DFT results

K2AgAsCl6 in R-3 / r2SCAN+rVV10 / E_above_hull: 10 meV per atom / atomisation energy per atom: 3.01 eV/atom / ρ: 3.04 g/cm3
BaSrW$_{2}$O$_{8}$ in I-4m2, No. 119 / DFT-r2SCAN / m$_{e}$* in the ab plane: 1.2 m0 / electron mass parallel to the c-axis: 1.1 m0
BiCrO4F in C2/m / DFT-r2SCAN / average Bader charge of Bi: 2.23 e / average Bader charge of Cr: 2.21 e / average Bader charge of O: -0.93 e / average Bader charge of F: -0.74 e
fcc Ar / r2SCAN+rVV10 / calculated band-gap energy: 9.55 eV [experiment: band gap = 14.2 eV (fcc)]
δ-Y$_{2}$Si$_{2}$O$_{7}$ in Pnma, No. 62 / r2SCAN+U ΔSCF, scaled to measurement / predicted lowest Ce³⁺ 4f → 5d excitation energy: 3.77 eV
glassy B$_{21.2}$Y$_{13.5}$Al$_{7.6}$O$_{46.2}$N$_{11.5}$ / r2SCAN+rVV10 (remark: a learned potential made the glass) / longitudinal acoustic (LA) sound velocity v$_{LA}$: 6.09 km s⁻¹ / transverse sound velocity v$_{t}$: 3.12 km s⁻¹
Hf$_{3}$GeO$_{8}$ in P-43m, No. 215 / DFT-r2SCAN / specific heat capacity at 300 K: 0.302 J/(g K)
FeIr$_{7}$ in Fm-3m, No. 225 / DFT-r2SCAN / density of states N(E) averaged over approximately E$_{F}$ ± 0.4 eV: 0.849 states/eV per atom / largest on-site spin moment: 3.388 μ_B
Bi$_{2}$FeSbO$_{8}$ in Cmmm, No. 65 / r2SCAN+U / EFG V$_{zz}$ (Sb): 6.69 ×10²¹ V/m² / asymmetry parameter of the electric field gradient at Sb: 0.70 / absolute value of the nuclear quadrupole coupling constant of antimony: 87.8 MHz / highest Sb NQR frequency: 24.4 MHz
Mg3AlHf12C4N12 in Im-3m / DFT-r2SCAN / calculated band-gap energy: 0.00 eV
CoAlSi in F-43m, No. 216 / N12 / elastic modulus C$_{44}$: 57.84 GPa / Poisson's ratio (Voigt–Reuss–Hill average): 0.344 / longitudinal wave speed c$_{L}$ in a polycrystal: 7.108 km s⁻¹ / polycrystalline transverse sound velocity: 3.464 km s⁻¹ / Debye temperature (elastic): 489.7 K
2D heterostructure HfSe$_{2}$/ZrS$_{2}$ / r2SCAN+rVV10 / adhesion energy: 13.71 meV/Å^2 / interlayer spacing: 3.338 angstrom / interface dipole: -0.037 eV
Cs$_{2}$Rb$_{2}$ZnAs$_{2}$ in R-3m, No. 166 / r2SCAN+rVV10 / atomic volume: 42.3 Å^3/atom
ScMgCuAu in F-43m, No. 216 / DFT-PBEsol / ρ: 8.10 g/cm3 / DOS(E$_{F}$): 0.55 per eV per atom
PKU-5 (Al4B6O15), Mg on Al's site, site 3a at 0 0 0 / DFT-HSE06 (remark: further charges may be stable) / (-1/0) CTL above the VBM: 0.78 eV / (-1/0) CTL below the CBM: 6.98 eV
Ti$_{5}$Fe$_{4}$In in P4/mmm, No. 123 / DFT-r2SCAN / R(450 nm): 48 % / R(550 nm): 50 % / R(633 nm): 51 % / R(650 nm): 51 %
ZrN in P6$_{3}$/mmc, No. 194 / r2SCAN+rVV10, for the best-conducting or the mean polarisation (remark: above a zero of ε1 at 2.47 eV that is too damped to count) / ħω_p of the lowest plasmon (most conductive polarisation or polarisation average): 14.22 eV
Hf$_{4}$TiPd in P4/mmm, No. 123 / DFT-r2SCAN / interstitial electron count per f.u.: 0.21
IrCo3Ag in R3m / BEEF-vdW / total magnetic moment per atom: 1.16 μB per atom
FeCo2NiN in P4/mmm / DFT-r2SCAN / density of states at the Fermi level: 0.66 per eV per atom
PbCl2-type ThS2 in Pnma / DFT-r2SCAN / E_above_hull: 13 meV per atom / atomisation energy per atom: 6.25 eV/atom / ρ: 7.24 g/cm3 / formation energy E$_{f}$ calculated with spin–orbit coupling (SOC): -2.299 eV/atom [experiment: cohesive energy = 6.15 eV per atom (heats of formation), density = 7.3 g/cm³ (pycnometry), formation enthalpy = -626.3 kJ/mol, or -2.164 eV/atom (298 K)]
BaTa(BF$_{4}$)F$_{6}$ in P2/c, No. 13 / DFT-r2SCAN / E_above_hull: 0.0 meV per atom / atomisation energy per atom: 5.55 eV/atom / ρ: 4.12 g/cm3 / formation energy E$_{f}$ calculated with spin–orbit coupling (SOC): -3.625 eV/atom
amorphous Ta61La25Si14 oxide / r2SCAN with HSE06's shift (remark: a learned potential made the glass) / calculated Tauc bandgap E$_{g}$: 4.847 eV / n (λ = 633 nm): 2.037
KAgCO$_{3}$ in Pcca, No. 54 / DFT-HSE06 / calculated band-gap energy: 3.78 eV
SnS$_{2}$ in Pbcn, No. 60 / PET-OMAD-S (machine-learned potential) / E$_{f}$: -0.26 eV/atom [experiment: SnS2 (P-3m1): formation enthalpy = -167 kJ/mol (298 K)]
orthorhombic Si$_{2}$N$_{2}$O, interstitial phosphorus diffusion, charge state -1 / DFT-HSE06 / migration barrier along [0 0 1]: 1.38 eV
Ca2SnS4 in Ama2, 119Sn Mössbauer spectrum / r2SCAN+rVV10 / chemical isomer shift of tin relative to SnO$_{2}$ or CaSnO$_{3}$: 1.31 mm/s / nuclear quadrupole splitting of Sn: -0.46 mm/s / EFG V$_{zz}$ (Sn): 5.03 ×10²¹ V/m² / asymmetry parameter of the electric field gradient at Sn: 0.79
VRh in Pmma, No. 51, on the lattice of NbRh / DFT-PBEsol / density of states N(E) averaged over approximately E$_{F}$ ± 0.2 eV: 1.365 states/eV per atom / mean Fermi velocity ⟨v$_{F}$⟩: 2.955 10⁵ m/s / electron spin polarization in an energy window around E$_{F}$: -2.37 % / largest on-site spin moment: 0.663 μ_B
ternary skutterudite Rh2Ge3Se3 in R-3, Se vacancy, site 18f at 0.02 0.19 0.33 / r2SCAN with HSE06 band edges / (-1/0) CTL above the VBM: 0.71 eV / (-1/0) CTL below the CBM: 0.26 eV
Pt$_{12}$Cu$_{3}$Al in P4/mmm, No. 123 / DFT-r2SCAN / real dielectric function ε$_{1}$(633 nm): -18 / imaginary part of the dielectric function at 633 nm: 22
BaCdOS(11-20) surface in P6$_{3}$mc, No. 186, 10.4 Å film / r2SCAN+D3(BJ) / calculated lowest direct bandgap: 2.505 eV
Sr$_{4}$Ta$_{2}$O$_{9}$ in P6$_{3}$/m, No. 176 / DFT-r2SCAN / elastic stiffness C11: 182 GPa / elastic stiffness C12: 88.2 GPa / elastic stiffness C13: 59.0 GPa / elastic stiffness C33: 116 GPa / elastic stiffness C44: 42.8 GPa